First-principles data

We ran r2SCAN+U on Cu$_3$VO$_4$ (C2, monoclinic) and found that its unit cell volume (16 atoms) is 187.0 Å³.
We ran PBE+rVV10L on AlBNAs (R3m, rhombohedral) and found that its unit cell volume (hexagonal axes, Z = 3) is 150.9 Å³ and its volume per atom is 12.57 Å³.